Simulation summary

According to r²SCAN, PaZrN2 in Pnma, no. 62 has a total magnetic moment per atom of 0.0 Bohr magnetons per atom.
At the HSE06 level, RbK(IO3)2 in Pm, no. 6 shows a calculated band-gap energy of 3.8 eV.
According to r²SCAN, MgZn2-type ZrTc2 has a majority-minus-minority spin polarisation of the current of 0.0 %, a minimum plasma energy ħω_p over all directions of 3.77 eV, a maximum directional plasma frequency ωp,max of 4.13 eV, a ρλ product of 11.4 10⁻¹⁶ Ω m², a best-axis ρλ product of 10.1 10⁻¹⁶ Ω m² and a resistivity × electron MFP, worst axis of 12.2 10⁻¹⁶ Ω m².
At the r²SCAN level, Sr2CoAlO5 in Cc, no. 9 shows a maximum atomic magnetic moment μ_max of 2.73 μ_B, a μ_0M_s of 0.00 T and a FM stabilisation energy against the most favourable competing order of -101.2 meV per magnetic atom.
At the r2SCAN+SOC level, BaCu2Se2 in I4/mmm, no. 139 (biaxially strained by -1.5% in the (001) plane) shows a hole effective mass (harmonic mean over directions) of 0.324 m₀.
At the GGA-PBEsol level, (H3O)MgF3 in R3, no. 146 shows a volume of 8 Å³ per atom.
At the r²SCAN level, TaNb2C3 in P-3m1 shows a volume of 11 Å³ per atom.
At the a learned potential, which relaxed it where DFT didn't level, Cu2SO5 in Fddd, no. 70 shows a volume from machine-learning force field relaxation without DFT refinement of 10.90 Å³ per atom, a ΔEf (MLIP-only relaxation) of -1.165 eV atom⁻¹ and a distance to the convex hull for the structure optimised solely with a machine-learnt potential of 36 meV atom⁻¹.
At the LDA level, the (001) MnMoO4 surface in P2/c, no. 13 (7.1 Å thick layer) (remark: not the ground state) shows a largest on-site spin moment of 2.844 μ_B.
At the DD-r2SCANH with spin-orbit coupling level, Al15AsO24 in R3, no. 146 shows a calculated band-gap energy of 6.3 eV.
At the GGA-PBEsol level, TaTi3C4 in Pm-3m, no. 221 shows a transverse acoustic velocity vT in polycrystalline form of 5.190 km s⁻¹ and a Debye temperature from elastic constants of 787.6 K.
At the PET-OMAD-S (machine-learned potential) level, AlInSb2 in P-4m2, no. 115 shows a bulk modulus K of 46 GPa.
At the r2SCAN+rVV10 level, Li4CuAlSi2 in P-4m2, no. 115 shows a total magnetic moment per atom of 0.0 Bohr magnetons per atom.
At the GGA-PBE level, Tl2BaF4 in I4/mmm shows a total magnetic moment per atom of 0.0 Bohr magnetons per atom.
According to optB86b-vdW, CsHgSb in P4/nmm, no. 129 has a volume of 37 Å³ per atom.
According to r²SCAN, LuYF6 in P-1 has a D_calc of 6.05 g cm⁻³, a ΔE vs. competing phases of 17 meV atom⁻¹ and a cohesive energy Ec of 6.14 eV atom⁻¹.
According to HSE06, CsLaTiO4 in P21/m, no. 11 has a formation energy of -3.0 eV atom⁻¹.
According to HSE06 with charge correction, and PBE+U band edges corrected to HSE06, the beryllium–phosphorus complex in Al8Ga28N36 has a defect energy level relative to the valence band maximum of 1.268 eV and an emission energy of 2.00 eV.
At the HSE06 level, cubic LiZnSb shows a volume of 21 Å³ per atom.
At the GGA-PBEsol level, Pd2BeAl in Fm-3m shows a total magnetic moment per atom of 0.0 Bohr magnetons per atom.
According to HSE06, BiIBr2 in C2/m, no. 12 has a calculated Eg^dir of 2.27 eV.
At the PBEsol+DMFT at 600 K level, NiCr2O4 in I41/amd, no. 141 (double counting: following, kelvin: 600) shows a magnetic-ion character at the poorer band edge in DMFT, set to 0 if gapless or if a wide band determines the gap of 59 % and a mean long-time local moment on chromium in dynamical mean-field theory of 2.9 μ_B.
At the GGA-PBE level, Y6WO12 in R-3, no. 148 shows a D_calc of 5.78 g cm⁻³, a ΔE vs. competing phases of -13 meV atom⁻¹ and a cohesive energy Ec of 7.08 eV atom⁻¹. As measured, Y6WO12 (Fm-3m) has a density of 6000 kg/m³, or 6 g/cm³.
At the GW (G₀W₀@PBE) level, zinc-blende AlP in F-43m (+3% biaxial strain in the (001) plane) shows a calculated band-gap energy of 2.0 eV. As measured, unstrained AlP (zincblende, F-43m) has a band gap of 2.45 eV (298 K, indirect).
According to GGA-PBE, Sr3Au2Te2 in R-3m, no. 166 has a D_calc of 6.54 g cm⁻³, a ΔE vs. competing phases of 16 meV atom⁻¹, a cohesive energy Ec of 3.55 eV atom⁻¹ and an electronic density of states at the Fermi level N(EF) of 0.10 per eV per atom.
At the r²SCAN level, EuAlSi in P-6m2, no. 187 shows a D_calc of 5.02 g cm⁻³, a ΔE vs. competing phases of -38 meV atom⁻¹, a cohesive energy Ec of 4.04 eV atom⁻¹ and an electronic density of states at the Fermi level N(EF) of 0.52 per eV per atom.
According to HSE06, LiSrBi in F-43m, no. 216 has a volume of 35 Å³ per atom.
According to GGA-PBEsol, WHfN2 in P-6m2 (remark: doubtful) has a ρ(300 K) of 34 μΩ cm.
According to r²SCAN, Cs2SeI4 in I4/mmm, no. 139 (wavelength: 633, thickness: 10) has a red–green coordinate a* of 35, a yellowness (b*) of 5, a C*ab of 35, a flat-surface solar absorptance of 55 %, a visible light transmittance of a film 10 nm thick of 96 % and a spectral width of the hyperbolic region of 1.66 eV.
At the VASP (PBE) level, Sb in Ag at 520 °C and −1.5 GPa (remark: positive pressure is hydrostatic tension) shows a binding energy of a vacancy to the solute of 0.289 eV, a barrier for the solute jump into a neighboring vacancy of 0.476 eV, an Ω_rel of the solute of 7.69 Å3 and a base-10 logarithm of the solute diffusivity D in cm²/s of -10.65.
At the r2SCAN+rVV10 level, TiCuSb in Cmcm shows a maximum atomic magnetic moment μ_max of 0.73 μ_B, a μ_0M_s of 0.00 T, an absolute value of the spin polarization at EF of 0.0 % and a FM stabilisation energy against the most favourable competing order of -8.3 meV per magnetic atom.
At the PET-OMAD-S (machine-learned potential) level, matlockite-type PbFI shows a bulk modulus K of 15 GPa.